DFT results

| compound | symmetry | method | Bi root mean square displacement (1D RMSD) at 0 K [angstrom] | Cr root mean square displacement (1D RMSD) at 0 K [angstrom] | Ge root mean square displacement (1D RMSD) at 0 K [angstrom] | O root mean square displacement (1D RMSD) at 0 K [angstrom] |
|---|---|---|---|---|---|---|
| CrBiGeO₆ | #102 | r2SCAN+U | 0.026 | 0.035 | 0.033 | 0.053 |